{"formula": "orthorhombic HfRh5", "sg": "Cmmm", "xc": "HSE12s", "cell volume V [Å³]": 172.6, "number of formula units Z": 2, "volume per atom [Å³]": 14.38}
{"formula": "tetragonal Ba2Ta5O9", "sg": "P4/mmm", "xc": "r²SCAN", "volume of the conventional unit cell (Z = 1) [Å³]": 212.3}